First-principles data

Formula	Space group	Theory	Interband ε2 at 3 eV	Interband ε2 at 5 eV
Al16Ir7Nb6	Fm-3m	DFT (r2SCAN)	15	8.7